Computed values

r²SCAN predicts that Sc2Mg3Ag2 (C2/m) has a nearest-neighbour Mg–Ag distance of 2.68 Å and a nearest-neighbour Sc–Ag distance of 2.91 Å.
r²SCAN gives Ti4Cr9 (R-3m) a dNN(Cr–Cr) of 2.30 Å and a nearest-neighbour Ti–Cr distance of 2.71 Å.
r²SCAN gives Gd3Y5O12 (P1) a nearest-neighbour Y–O distance of 2.25 Å and a nearest-neighbour Gd–O distance of 2.28 Å.
r²SCAN gives K4ZnPu3O12 (Im-3m) a nearest-neighbour Pu–O distance of 1.96 Å, a nearest-neighbour Zn–O distance of 2.22 Å and a nearest-neighbour K–O distance of 2.96 Å.
r²SCAN+U+rVV10 gives TlPbFeBr5 (C2/c) a nearest-neighbour Fe–Br distance of 2.46 Å, a nearest-neighbour Pb–Br distance of 2.91 Å and a nearest-neighbour Tl–Br distance of 3.18 Å.
r²SCAN gives ZrPtAl (Pnma) a nearest-neighbour Pt–Al distance of 2.54 Å and a nearest-neighbour Zr–Pt distance of 2.75 Å.
r²SCAN gives Na2MgCrH6 (P4/mmm) a nearest-neighbour Cr–H distance of 1.77 Å, a nearest-neighbour Mg–H distance of 1.89 Å and a nearest-neighbour Na–H distance of 2.58 Å.
r²SCAN+rVV10 gives Sr2CuAu3Sb4 (P-4m2) a nearest-neighbour Au–Sb distance of 2.64 Å, a nearest-neighbour Cu–Sb distance of 2.73 Å and a nearest-neighbour Sr–Sb distance of 3.51 Å.